* Ca2CuIn3 [Pmm2]: r²SCAN cell volume 148.7 Å³, number of atoms in the cell 6
* MgInN [P222_1]: r²SCAN cell volume V (Z = 6) 326.5 Å³
* Ruddlesden-Popper Sr2TiO4 [I4/mmm]: WC conventional cell volume 188.7 Å³, number of formula units Z 2
* CeFeSiH [P4/nmm]: r²SCAN conventional cell volume 124.2 Å³, number of formula units Z 2, volume per atom 15.52 Å³